r²SCAN+U run on Fe5O8 [C2/m, No. 12] finished: elastic constant (C44) = 58.6 GPa, elastic constant (C55) = 53.8 GPa, elastic constant (C66) = 25.3 GPa, elastic constant (C15) = 27.0 GPa, elastic constant (C25) = -13.8 GPa, elastic constant (C35) = -3.4 GPa
DFT (r2SCAN) run on ordered ScSe0.8S0.2 [I4/m, No. 87] finished: shear modulus = 48.4 GPa, Young's modulus = 122 GPa, Poisson ratio = 0.26, density = 4.78 g/cm³, hydrostatic bulk modulus = 86.1 GPa, universal anisotropy index = 0.76
r²SCAN+rVV10 run on Ba3As4 [Fdd2, No. 43] finished: volume = 33 Å³ per atom
DFT (r2SCAN) run on SrHfB2O6 [R-3, No. 148] finished: calculated least direct gap = 5.93 eV, calculated band gap with spin-orbit coupling = 5.84 eV
DFT (r2SCAN) run on AgLaBa2 [P4mm, No. 99] finished: electrons per atom (filled shells, Ag 4d) = 9.8, band centre from the Fermi level (filled shells, Ag 4d) = -4.90 eV
optB88-vdW run on C11b CuHf2 finished: formation energy = -0.2 eV per atom
DFT (r2SCAN) run on WMoBaO6 [P312, No. 149] finished: lattice constant a = 5.367 Å, lattice constant c = 5.589 Å, density = 6.111 g/cm³, mean distance to the nearest neighbour = 2.033 Å
hybrid DFT (HSE06) run on NpY3Rb4S8 [R-3m, No. 166] finished: calculated band gap = 1.9 eV
r²SCAN+rVV10 run on Ir3Ge7(100) deposited on MgO(100) (remark: this method failed a lab check: work of separation) finished: work of separation = 0.72 J/m²
HSE06, on the structure from r²SCAN, of the electrons alone, at long wavelengths run on ZrGd2O5 [Cmcm, No. 63] finished: birefringence in HSE06 = 0.046, refractive index in HSE06 = 1.882
r²SCAN+rVV10 run on CoPt(100) deposited on ZrSiS(001) finished: work of separation = 2.01 J/m², shortest distance across = 2.29 Å, contact potential = 0.02 eV
rev-vdW-DF2 run on ZrHgS2 [P-3m1, No. 164] finished: magnetic moment = 0.0 μB per atom
r²SCAN+rVV10 run on UKSe4 [C2/m, No. 12] finished: formation energy = -1.2 eV per atom
DFT (r2SCAN) run on PaTlRb2F8 [I-4m2, No. 119] finished: field gradient Vzz (Tl) = -2.99 ×10²¹ V/m², field gradient's asymmetry (Tl) = 0.00, field gradient Vzz (Pa) = -0.43 ×10²¹ V/m², field gradient's asymmetry (Pa) = 0.00, field gradient Vzz (F) = 4.95 ×10²¹ V/m², field gradient's asymmetry (F) = 0.12
hybrid DFT (HSE06) run on ordered Hf0.5Ti1.5GeC3 [P3m1, No. 156] finished: calculated smallest direct gap = 1.637 eV
DFT (r2SCAN) run on Ru4V3Ge [Pmmm, No. 47] finished: density = 9.75 g/cm³